Q: What does r²SCAN+rVV10 give for TaSeS in R3m?
A: The net magnetisation M of the isolated layer is 0.71 μB per formula unit, the monolayer thickness between outermost atomic centers is 3.21 angstrom, the relaxation strain of the exfoliated layer is 0.0 %, the bulk interlayer spacing is 6.34 angstrom and the shortest distance between atoms in adjacent layers is 3.69 angstrom.